First-principles data

We ran r2SCAN+rVV10 on the (100) CuC₂S₂O₆F₆ surface (P1̄) (outermost layer CS, subsurface OF, from the bulk band edges) and found that its surface electron affinity is 5.44 eV.